Simulation summary

Calculations on AgTlTe (space group Cmcm) with r2SCAN meta-GGA yield a cell volume (12 atoms) of 345.5 Å³ and a volume per atom of 28.80 Å³. Calculations on trigonal NaTl2CrCl6 (space group P-3m1, no. 164) with MACE-MPA-0 (machine-learned potential) yield a cell volume V (Z = 1) of 299.8 Å³. Calculations on SrTh2Te5 (space group I4/mcm) with r²SCAN+rVV10 yield a conventional cell volume of 1058 Å³ and a number of formula units Z of 4. With SevenNet-l3i5+D3(BJ) (machine-learned potential), we obtain for 2H-CuScO2 (space group P6_3/mmc, no. 194) a unit cell volume (8 atoms) of 101.6 Å³. With r²SCAN+rVV10, we obtain for tetragonal K7Mg3Os2Nb2O12F9 (space group P4/nmm, no. 129) a unit cell volume of 861.7 Å³ and a number of atoms in the cell of 70. Calculations on CaAsN (space group P21/m) with r2SCAN meta-GGA yield a unit cell volume of 110.1 Å³ and a number of formula units Z of 2. With r2SCAN meta-GGA, we obtain for rhombohedral Y8GaSb3Te4 (space group R-3m, no. 166) a unit cell volume (hexagonal axes, Z = 3) of 1412 Å³. With HISS+SOC, we obtain for antiperovskite Sr3SnO (space group Pm-3m, no. 221) a unit cell volume (Z = 1) of 135.2 Å³. With r²SCAN+rVV10, we obtain for monoclinic InSnSb (space group Cm, no. 8) a conventional cell volume of 328.6 Å³, a number of atoms in the cell of 12 and a volume per atom of 27.38 Å³. With WC, we obtain for trigonal TiO2 (space group P3_221, no. 154) a unit cell volume (Z = 3) of 176.8 Å³. Calculations on trigonal TaMoN2 (space group P321, no. 150) with r2SCAN meta-GGA yield a unit cell volume (12 atoms) of 133.3 Å³ and a volume per atom of 11.11 Å³. With DFT (PBEsol), we obtain for rhombohedral Pb4S7O (space group R3, no. 146) a volume of the conventional unit cell (hexagonal axes, Z = 3) of 889.5 Å³.